Calculated properties

Within r²SCAN, Co2AlGe (No. 225) is found to have a unit cell volume of 184.0 Å³ and a number of formula units Z of 4.